Computed values

- LiSrPo3 (space group Cmcm): r2SCAN+rVV10 E_f -0.97 eV atom⁻¹
- LaAuAs (space group P63/mmc, hexagonal): DFT (PBE) E_f -0.97 eV atom⁻¹
- manganese(III) oxyhydroxide (MnO(OH)) (space group P212121, orthorhombic): r2SCAN+U E_f -1.66 eV atom⁻¹; vs measured: MnO(OH) (monoclinic, P21/c): formation enthalpy -577 kJ/mol (298 K)
- SrCdGeO4 (space group I-4, tetragonal): hybrid DFT (HSE06) E_f -1.89 eV atom⁻¹
- NaPdPCl6 (space group P-1, triclinic): r2SCAN+rVV10 E_f -1.12 eV atom⁻¹
- YPd2Cu3 (space group P6/mmm, hexagonal): DFT (PBE) E_f -0.46 eV atom⁻¹
- TlAgCd2Te3 (space group R3m, rhombohedral): r2SCAN+rVV10 E_f -0.33 eV atom⁻¹
- WPo3O9 (space group P63, hexagonal): r2SCAN+rVV10 E_f -1.49 eV atom⁻¹